Simulation summary

## Ti3Ni4Zn (space group No. 166)
r2SCAN meta-GGA results
a-axis plasma energy: 3.3 eV
Drude plasma energy ħω_p in the c direction: 3.0 eV